According to r2SCAN+rVV10, NbS3 (space group P21/m) has a shear modulus G of 33.0 GPa, a Young's modulus E of 83.0 GPa, a Poisson's ratio of 0.26, a theoretical density of 4.32 g/cm³, a bulk modulus (K) of 47.2 GPa and an elastic anisotropy index Aᵁ of 4.3. When NbS3 (distorted ZrSe3 type, P-1) is measured, the density is 4.143 g/cm³. At the r²SCAN level, MnFeAl2 (space group P4/mmm) shows an EFG Vzz (Al) of -0.88 ×10²¹ V/m², an Al quadrupolar asymmetry parameter ηQ of 0.14, a magnitude of e²qQ/h at the Al site of 3.11 MHz and an Al NQR frequency ν_NQR (highest line) of 0.929 MHz. According to r²SCAN, Hf6CuAl2 (space group #189) has a 5d-projected electron count per Hf site in the occupied bands of 3.1, an occupied Hf 5d band centre relative to EF of -1.62 eV, a 3d-projected electron count per Cu site in the occupied bands of 9.5, an occupied Cu 3d band centre relative to EF of -4.11 eV, a 3p-projected electron count per Al site in the occupied bands of 2.4 and an occupied Al 3p band centre relative to EF of -2.32 eV. At the r2SCAN+rVV10 level, Fm-3m AgBr(100) grown on Fm-3m PbS(100), lattice match 2 shows a work of separation of 0.456 J/m^2, a shortest interatomic distance across the interface of 2.65 Å and an interfacial dipole shift of 1.05 eV. According to r²SCAN, TaNb3W4 (space group #47) has an elastic stiffness C11 of 380 GPa, an elastic stiffness C12 of 177 GPa, an elastic stiffness C13 of 177 GPa, an elastic stiffness C22 of 342 GPa, an elastic stiffness C23 of 218 GPa and an elastic stiffness C33 of 343 GPa. At the r²SCAN level, TaNbS (space group #123) shows an E_form of -0.74 eV atom⁻¹. At the SG4 level, Ag3AuS2 (space group #155) shows a compression modulus of 53 GPa. At the r²SCAN level, La3Ir2In3 (space group P-62m) (remark: metallic, and in good metals electrons carry most of the heat) shows a K/G of 3.21, a longitudinal sound velocity vL of 3.40 km s⁻¹, a shear-wave speed cs of 1.60 km s⁻¹, a mean sound velocity vm of 1.80 km s⁻¹, a Debye temp. of 181 K and a minimum lattice thermal conductivity κ_min of 0.42 W/m-K. According to PBEsol+DMFT, Ba2IrRhTa2F2 (space group P-4m2) has a largest paramagnetic-state d-shell local moment at long times of 0.015 Bohr magnetons, a maximum instantaneous local moment of a d shell of 1.122 Bohr magnetons and a quasi-particle mass in units of the bare band mass of 1.002. At the r2SCAN+rVV10 with HSE06 band edges level, Li on Zn's site in stannite Cu2ZnSiTe4 (space group I-42m) (in the growth that favours it most) shows a defect formation energy ΔHD,q (q = 0, EF = EV) of 0.42 eV and a defect formation energy ΔHD,q (q = -1, EF = EV) of 0.46 eV. At the r²SCAN level, Ca2Zn2As3 (space group #12) shows a compression modulus of 60 GPa. According to HSE06, LiInP (space group #194) has a cell volume per atom of 20.8 Å³ per atom. According to HSE06, SrYAgS3 (space group #12) has a calculated energy band gap of 1.78 eV. At the DD-RSH-CAM level, As vacancy in Ca2BiO2(AsO4) (space group Cmc21) (remark: further charges may be stable) shows a (-3/-1) level relative to the valence band maximum of 3.20 eV, a (-3/-1) level's depth below the conduction band minimum of 2.61 eV, a (-5/-3) level relative to the valence band maximum of 3.51 eV and a (-5/-3) level's depth below the conduction band minimum of 2.30 eV. At the SOGGA level, LaMo5 (space group P4/mmm) shows a cell volume per atom of 17.4 Å³ per atom. At the MACE-MPA-0 (machine-learned potential) level, Zn2STe (space group #122) shows an E_form of -0.62 eV atom⁻¹.